Computed values

Ta2WCr in P4/mmm by r²SCAN → net moment 0.00 μB/atom
tetragonal PtZn$_{2}$SrGe in I4mm by PBEsol → volume 19.4 Å³/atom
rhombohedral CoCrB$_{2}$O$_{6}$ in R$\bar{3}$ by r2SCAN+U → largest spin moment within a sphere 2.46 μB
triclinic TiTl$_{2}$KCl$_{6}$ in P$\bar{1}$ by r2SCAN+U+rVV10 → effective density of valence states at 300 K 2.1e+20 per cm³, distance to the next valence band of its spin 1.44 eV, distance to the valence top of the other spin 1.44 eV
ZnTi$_{3}$C$_{2}$ MAX phase by r2SCAN with the coupling to phonons → Sommerfeld coefficient γ in r2SCAN, with any correction for spin-orbit coupling 5.78 mJ/(mol K²)
MgCd2ZnTe4 in I-4, Li on Zn's site by HSE06 → transition level above valence band (0/-1) 0.10 eV, transition level below conduction band (0/-1) 2.04 eV
rhombohedral Sn$_{4}$GeTe$_{5}$ in R$\bar{3}$m by HSE06 → calculated band gap 0.19 eV
trigonal PtHf$_{3}$Se$_{8}$ in P$\bar{3}$m1, (0001)-plane biaxial strain: -0.8% by HSE06+D3(BJ) → calculated smallest direct gap 1.514 eV, energy relative to the unstrained cell 1.517 meV/atom, mean in-plane stress, positive in tension -1.359 GPa
monoclinic Ga$_{2}$In$_{3}$P$_{5}$ in C2 by PBEsol → calculated band gap 0.97 eV
Ti12In3Sb in Pmmm by r²SCAN → states at the Fermi level 0.96 per eV per atom
tetragonal Zr$_{2}$MgN$_{3}$ in I4$_{1}$/amd by r²SCAN → least plasma energy over polarisations 3.87 eV, ratio of the second-greatest to the greatest of the three principal plasma energies 1, share of sunlight that a flat surface absorbs 49 %, transmittance of daylight through a film 200 nm thick 10 %, plasmonic quality −ε1/ε2 at 555 nm 0.00, reflectance at 555 nm 9 %
amorphous Si63Ca14Zn12Zr11 oxide by r2SCAN+rVV10 (remark: a learned potential made the glass) → harmonic heat capacity (500 K) 0.813 J/(g K), harmonic heat capacity (600 K) 0.857 J/(g K)
orthorhombic CrTb$_{3}$Se$_{6}$ in Pnnm by r²SCAN → nearest neighbours (Cr–Se) 2.48 Å, nearest neighbours (Tb–Se) 2.85 Å
monoclinic ZnNa$_{2}$SiO$_{4}$ in Pc, temperature: 300, mass of: Si, mass: 72.6 by Boltzmann equation in r2SCAN, with Si's mass set to 72.6 → share of the lattice thermal conductivity that is tunnelling between modes at 300 K by the Boltzmann equation in r2SCAN, with one element's mass changed 6.91 %, share of the heat-carrying phonons' scattering that is by four-phonon collisions at 300 K by the Boltzmann equation in r2SCAN, with one element's mass changed 11.2 %, free path beyond which half of the heat is carried at 300 K by the Boltzmann equation in r2SCAN, with one element's mass changed 54.2 nm, lattice thermal conductivity along a at 300 K by the Boltzmann equation in r2SCAN, with one element's mass changed 5.24 W/(m K), lattice thermal conductivity along b at 300 K by the Boltzmann equation in r2SCAN, with one element's mass changed 4.30 W/(m K), lattice thermal conductivity along c at 300 K by the Boltzmann equation in r2SCAN, with one element's mass changed 5.82 W/(m K)
monoclinic AgLaCaTe$_{3}$ in P2$_{1}$/m, (010) surface, 4.3 Å thin film by vdW-DF-cx (remark: doubtful: it includes the strain energy of another functional's geometry) → surface energy 0.68 J/m2
amorphous Se$_{79}$Sb$_{11}$Ge$_{10}$ by r2SCAN+rVV10 (remark: a learned potential made the glass) → density 4.47 g/cm³
tetragonal Bi$_{3}$SrO$_{4}$Cl$_{3}$ in I4mm by r2SCAN+rVV10 → electron density of states mass 0.48 m_e, effective density of conduction states at 300 K 8.4e+18 per cm³, distance to the next conduction band 0.89 eV, hole mass 1.8 m_e, hole density of states mass 2.4 m_e, effective density of valence states at 300 K 9.4e+19 per cm³
hexagonal GaN(10$\bar{1}$0) covered by 4H SiC(10$\bar{1}$0) by r2SCAN+rVV10 with HSE06 band edges → valence offset (film less substrate) 0.473 eV, conduction offset (film less substrate) 0.415 eV
hexagonal Zn$_{3}$AgLa in P6$_{3}$/mmc by r²SCAN → electrons per atom (filled shells, La 5d) 3.1, band centre from the Fermi level (filled shells, La 5d) -1.84 eV, electrons per atom (filled shells, La 4f) 0.1, band centre from the Fermi level (filled shells, La 4f) -1.45 eV, electrons per atom (filled shells, Ag 4d) 9.8, band centre from the Fermi level (filled shells, Ag 4d) -5.25 eV
h-InYO$_{3}$, hole-type charge carriers by r2SCAN+SOC → highest power factor over relaxation time (300 K) 27 ×10¹⁰ W/(m K² s)
triclinic BiCuO$_{5}$As in P$\bar{1}$ by r2SCAN+U → energy of formation -1.33 eV/atom
tetragonal InPt$_{9}$Hf$_{2}$ in P4/mmm by r²SCAN → mean Bader charge (Hf) 2.00 e, mean Bader charge (Pt) -0.57 e, mean Bader charge (In) 1.10 e
triclinic SnCu$_{2}$TlCl$_{8}$ in P$\bar{1}$ by r2SCAN+rVV10 → mean electron mass 14.00 m_e
monoclinic ZrAu$_{2}$Te$_{3}$ in P2$_{1}$/m by HSE06 → calculated band gap with spin-orbit coupling 0.00 eV
Bi2MgSe4 in R-3m by HSE06+SOC → undoped Seebeck coefficient (300 K) -340 μV/K, undoped Seebeck coefficient (600 K) -194 μV/K, undoped Seebeck coefficient (900 K) -136 μV/K
tetragonal Ga$_{2}$MgSiP$_{4}$ in I$\bar{4}$2m by r²SCAN → energy of formation -0.51 eV/atom
amorphous SiO$_{2}$-Y$_{2}$O$_{3}$-Al$_{2}$O$_{3}$ (molar ratio 63.9:21.1:15) by r2SCAN+rVV10 (remark: a learned potential made the glass) → density 3.512 g/cm³, Young's modulus 93.553 GPa, mean coordination of the cations 4.923, mean bond length 1.958 Å, formation energy -3.304 eV/atom
hexagonal PtZrSi in P$\bar{6}$2m, (10$\bar{1}$0) surface, 20.8 Å thin film by N12 (remark: doubtful: it includes the strain energy of another functional's geometry) → surface energy 2.40 J/m2
tetragonal CuZr$_{4}$Mg in P4/mmm by r²SCAN → field gradient Vzz (Mg) -1.10 ×10²¹ V/m², field gradient's asymmetry (Mg) 0.00, quadrupole coupling size (Mg) 5.29 MHz, highest NQR line (Mg) 1.59 MHz, field gradient Vzz (Cu) -3.37 ×10²¹ V/m², field gradient's asymmetry (Cu) 0.00
orthorhombic C$_{10}$H$_{6}$As$_{4}$O$_{4}$ in Fmmm, (001) biaxial strain, ε$_{∥}$ = +2.4%, ε$_{⊥}$ = 0 by rVV10 → density of states within about 0.4 eV of the Fermi level 0.067 states/eV per atom, energy relative to the unstrained cell 0.881 meV/atom, mean in-plane stress, positive in tension 0.367 GPa
cubic TaNiSr$_{2}$O$_{6}$ in Fm$\bar{3}$m by HSE06 → calculated gap of one spin 4.48 eV
In$_{3}$Ru, (100)-oriented slab, thickness ≈ 7 Å, Pb substituted for the outermost In by PBEsol → density of states within about 0.2 eV of the Fermi level 0.816 states/eV per atom